Calculated properties

Calculations on CaZn2Bi2 (P-3m1, no. 164) with SevenNet-l3i5 (machine-learned potential) yield a unit cell volume (Z = 1) of 142.0 Å³.
With PBEsol, we obtain for Lu2O3 (Ia-3) a unit cell volume (Z = 16) of 1098 Å³ and a volume per atom of 13.72 Å³.
Calculations on ZrTiSi2 (Pmn2_1, no. 31) with PET-OMAD-S (machine-learned potential) yield a unit cell volume of 127.2 Å³ and a number of formula units Z of 2.
Calculations on Rb3LaCl6 (R-3, no. 148) with HSE06 yield a unit cell volume (hexagonal axes, Z = 3) of 1171 Å³.
With r²SCAN, we obtain for PtNiGe2 (P2_1/c, no. 14) a unit cell volume (Z = 4) of 237.6 Å³ and a volume per atom of 14.85 Å³.
With PBEsol, we obtain for TaN (P6_3/mmc, no. 194) a unit cell volume of 42.48 Å³ and a number of formula units Z of 2.
With r²SCAN, we obtain for HfGa12 (Im-3, no. 204) a unit cell volume (26 atoms) of 461.2 Å³.
With N12, we obtain for ordered In0.5Ga0.5Se (Pmn2_1, no. 31) (remark: doubtful: it relaxed to a cell whose proportions differ from the given one's by over 8%) a unit cell volume of 203.1 Å³ and a number of atoms in the cell of 8.
With optPBE-vdW, we obtain for Hf2TaCu (P4/mmm, no. 123) a unit cell volume (4 atoms) of 75.47 Å³.
With HSE06, we obtain for Ag2Cu2Zn (R-3m, no. 166) a unit cell volume (hexagonal axes) of 224.0 Å³, a number of formula units Z of 3 and a volume per atom of 14.93 Å³.
Calculations on Sr3Ge10 (R-3m, no. 166) with r²SCAN+rVV10 yield a unit cell volume (hexagonal axes) of 950.8 Å³ and a number of formula units Z of 3.
With SevenNet-0 (machine-learned potential), we obtain for PtIrNi2Si4 (Pm) a unit cell volume (Z = 1) of 108.8 Å³.
Calculations on LaZnAl (Imma) with r²SCAN yield a unit cell volume of 258.7 Å³ and a number of formula units Z of 4.
Calculations on NaZn4Bi2 (R-3m, no. 166) with PBE yield a unit cell volume (hexagonal axes, 21 atoms) of 463.6 Å³.
Calculations on FrOsF6 (R-3, no. 148) with SCAN+rVV10 yield a unit cell volume (hexagonal axes, Z = 3) of 416.3 Å³ and a volume per atom of 17.35 Å³.
With MACE-MPA-0 (machine-learned potential), we obtain for BiTe3 (R3m, no. 160) a unit cell volume (hexagonal axes, 12 atoms) of 402.0 Å³ and a volume per atom of 33.50 Å³.
Calculations on Mg4PtAgGe2 (P-6m2, no. 187) with HSE06 yield a unit cell volume of 148.6 Å³ and a number of atoms in the cell of 8.
Calculations on Ba2ZnF6 (P-3m1) with PBE yield a unit cell volume (Z = 1) of 136.2 Å³.
Calculations on RuC2 (Pmmn) with r²SCAN yield a unit cell volume of 57.74 Å³ and a number of formula units Z of 2.
With LDA, we obtain for Ru3As2 (P-3m1) a unit cell volume (Z = 1) of 73.51 Å³ and a volume per atom of 14.70 Å³.
Calculations on Cu2Ga2S3Se (C2) with vdW-DF-C09 yield a unit cell volume (16 atoms) of 311.7 Å³.
With PET-OMat-S (machine-learned potential), we obtain for ZrNiSi2 (P4/nmm, no. 129) a unit cell volume of 121.7 Å³, a number of atoms in the cell of 8 and a volume per atom of 15.21 Å³.
With HSE06, we obtain for LiAlO2 (Fd-3m, no. 227) a unit cell volume (Z = 16) of 503.7 Å³ and a volume per atom of 7.870 Å³.
With r²SCAN, we obtain for Sr3Pt8In (R3m, no. 160) a unit cell volume (hexagonal axes, 36 atoms) of 698.4 Å³.
Calculations on LaPd2In (Pmma, no. 51) with r²SCAN yield a unit cell volume of 177.4 Å³ and a number of atoms in the cell of 8.
Calculations on ZrIrCuAl (F-43m, no. 216) with r²SCAN yield a unit cell volume of 248.6 Å³, a number of formula units Z of 4 and a volume per atom of 15.53 Å³.
With r²SCAN+D3(BJ), we obtain for antifluorite Mg2Pb a unit cell volume of 315.6 Å³ and a number of atoms in the cell of 12.
With PBEsol, we obtain for GaIn6P7 (R3m, no. 160) a unit cell volume (hexagonal axes, 42 atoms) of 1035 Å³.
Calculations on CuGaSeTe (I2_12_12_1, no. 24) with SevenNet-l3i5 (machine-learned potential) yield a unit cell volume of 405.4 Å³ and a number of atoms in the cell of 16.
Calculations on Zr3PtNiZnAl3 (P-6) with r²SCAN yield a unit cell volume (9 atoms) of 152.8 Å³ and a volume per atom of 16.98 Å³.
Calculations on CaPd2As2 (I4/mmm, no. 139) with PET-OMat-S (machine-learned potential) yield a unit cell volume of 194.7 Å³ and a number of formula units Z of 2.
With PBEsol, we obtain for PdSn3P4 (Fmm2, no. 42) a unit cell volume (32 atoms) of 763.4 Å³ and a volume per atom of 23.86 Å³.